Computed values

With HSE06 hybrid DFT, we obtain for lanthanum indate in P21/m a cell volume V (Z = 2) of 163.5 Å³.

Calculations on Sn2BiF in P1 with r²SCAN+rVV10 yield a cell volume V of 455.8 Å³ and a number of atoms in the cell of 16.

With r2SCAN meta-GGA, we obtain for Li3Tb2DyS6 in C2/m a cell volume V of 492.5 Å³ and a number of formula units Z of 2.

With r2SCAN meta-GGA, we obtain for rock-salt HgO in Fm-3m a cell volume V (8 atoms) of 114.6 Å³ and a volume per atom of 14.32 Å³.

With r2SCAN meta-GGA, we obtain for Ba2YTaO6 in Fm-3m a cell volume V of 605.2 Å³ and a number of atoms in the cell of 40.

With PET-OMAD-S (machine-learned potential), we obtain for BaMgIn2 in Fm-3m a cell volume V of 455.7 Å³, a number of formula units Z of 4 and a volume per atom of 28.48 Å³.

With r²SCAN+rVV10, we obtain for Tl2Ge2Te3 in C2 a cell volume V of 435.8 Å³ and a number of formula units Z of 2.

With PET-OMat-S (machine-learned potential), we obtain for WHfC2 in P-6m2 a cell volume V of 53.23 Å³ and a number of formula units Z of 1.

With PET-OMat-S (machine-learned potential), we obtain for Fe2CoPd9 in P4/mmm a cell volume V of 175.2 Å³, a number of atoms in the cell of 12 and a volume per atom of 14.60 Å³.

Calculations on V5Ge4 in P212121 with r2SCAN meta-GGA yield a cell volume V (Z = 4) of 530.3 Å³.

With DFT (PBEsol), we obtain for Sr3CaMgIn3 in R3m a cell volume V (hexagonal axes, Z = 3) of 752.1 Å³ and a volume per atom of 31.34 Å³.

Calculations on GeSiO4 in I-4 with r2SCAN meta-GGA yield a cell volume V of 184.0 Å³ and a number of atoms in the cell of 12.

Calculations on SnGeSe4 in P-3m1 with PBE+D3(BJ) yield a cell volume V (12 atoms) of 281.8 Å³ and a volume per atom of 23.48 Å³.

With optB88-vdW, we obtain for LuAlHfO5 in Amm2 a cell volume V (Z = 4) of 427.7 Å³.

With PBE+U, we obtain for KV2O4(IO3)3 in Ima2 a cell volume V (76 atoms) of 1216 Å³.

With r²SCAN+rVV10, we obtain for MoGe2 in Pnma a cell volume V of 187.0 Å³ and a number of formula units Z of 4.